Calculated properties

| crystal | space group | case | method | remark | formation energy [eV] |
|---|---|---|---|---|---|
| V₄ZnC₂S | P6̄m2, #187 | neutral Zn_C, 32-atom cell, from the pure elements | DFT (LDA) | doubtful: it includes the strain energy of another functional's geometry | 4.1 |
| zirconium molybdate (ZrMo₂O₈) | C2/m, #12 | neutral Vac_Mo, Mo-rich | r²SCAN+rVV10 | - | 12.1 |
| MgNiO3 | R-3 | neutral O vacancy, 40-atom cell, from the pure elements | DFT-r2SCAN | - | 2.4 |
| Zr₂Ir₃In₂ | R3̄m, #166 | neutral Vac_Zr, 28-atom cell, from the pure elements | vdW-DF | doubtful: it includes the strain energy of another functional's geometry | 3.4 |
| In₅AlAs₂Sb₄ | P1, #1 | neutral Vac_In (site 1 of 5), 36-atom cell, from the pure elements | DFT-r2SCAN | doubtful | 3.3 |
| MgRh2Ga4 | P42/mnm | neutral Ga vacancy, 28-atom cell, from the pure elements | PET-OMat-S (machine-learned potential) | - | 1.6 |
| Cs₃KS₂ | P4̄m2, #115 | neutral Vac_Cs (site 1 of 3), 24-atom cell, from the pure elements | r²SCAN+rVV10 | - | 2.9 |
| Pt₂Te₃ | R3̄c, #167 | neutral Vac_Pt, 30-atom cell, Te-rich | BEEF-vdW | doubtful: it includes the strain energy of another functional's geometry | -0.2 |
| YCo₉Si₂ | I4₁/amd, #141 | neutral Vac_Y, Y-rich | DFT-r2SCAN | - | 5.0 |
| In6AlP7 | Cm | neutral P vacancy (site 4 of 4), 28-atom cell, from the pure elements | DFT-PBEsol | - | 3.0 |
| calcium fluorosilicate (CaSiF₆) | Fm3̄m, #225 | neutral Vac_Si, 32-atom cell, from the pure elements | DFT (LDA) | doubtful: it includes the strain energy of another functional's geometry | 21.9 |
| Sc₃RhAu₂ | P4/mmm, #123 | neutral Vac_Rh, 24-atom cell, from the pure elements | SCAN+rVV10 | doubtful: it includes the strain energy of another functional's geometry | 2.7 |
| NbSi2 | P3112 | neutral Nb-on-Si antisite, 27-atom cell, Si-rich | WC | doubtful: it includes the strain energy of another functional's geometry | 4.1 |
| TaCu₂Al | P4mm, #99 | neutral Ta_Al, 32-atom cell, from the pure elements | r²SCAN+SOC | - | 1.0 |
| spinel Y₂MgSe₄ | - | neutral Vac_Mg, Mg-rich | r²SCAN+rVV10 | - | 5.3 |
| Na2ZnS2 | Ibam | neutral Zn vacancy, Zn-rich | DFT-r2SCAN | - | 3.3 |
| Cu₃AsS₄ | P4̄3m, #215 | neutral As_S, 32-atom cell, from the pure elements | DFT-r2SCAN | - | 1.1 |